{"formula": "SrIrSiO6", "sg": "P312, trigonal", "xc": "r2SCAN", "electron DOS mass mde [mₑ]": 2.3, "effective density of states for electrons at room temperature [cm⁻³]": 8.5e+19, "splitting between the lowest CB and the next like-spin CB [eV]": 0.49, "effective mass (holes) [mₑ]": 14, "density of states effective mass of holes [mₑ]": 10, "hole effective density of states (Nv) at room temperature [cm⁻³]": 7.9e+20}
{"formula": "15R-SiC", "experiment": "SiC (6H, P63mc): hole mass = 1 m_e (single overall value)", "xc": "r2SCAN", "electron DOS mass mde [mₑ]": 0.82, "effective density of states for electrons at room temperature [cm⁻³]": 1.9e+19, "energy offset of the second conduction band from the first [eV]": 0.47, "effective mass (holes) [mₑ]": 1.2, "density of states effective mass of holes [mₑ]": 2.3, "hole effective density of states (Nv) at room temperature [cm⁻³]": 8.8e+19}
{"formula": "ZnCoO(PO4)", "sg": "P-1, triclinic", "xc": "r2SCAN+U", "electron DOS mass mde [mₑ]": 11, "effective density of states for electrons at room temperature [cm⁻³]": 8.9e+20, "splitting between the lowest CB and the next like-spin CB [eV]": 0.00, "effective mass (holes) [mₑ]": 1.8, "density of states effective mass of holes [mₑ]": 2.7, "hole effective density of states (Nv) at room temperature [cm⁻³]": 1.1e+20}
{"formula": "NaTl3Np2Te6", "sg": "C2/m, monoclinic", "xc": "r2SCAN+rVV10", "electron DOS mass mde [mₑ]": 14, "effective density of states for electrons at room temperature [cm⁻³]": 1.2e+21, "splitting between the lowest CB and the next like-spin CB [eV]": 0.00, "effective mass (holes) [mₑ]": 1.1, "density of states effective mass of holes [mₑ]": 1.6, "hole effective density of states (Nv) at room temperature [cm⁻³]": 5.2e+19}